Simulation summary

Crystal; Space group; System; Method; Remark; Mean NN distance [Å]; d_min(O–first shell) [Å]; Maximum distance from O to its first-shell neighbors [Å]
HgO; P3221; +1.6% uniaxial strain along [0001]; HSE06+D3; doubtful: two programs disagree under rVV10; 2.030; 2.030; 2.030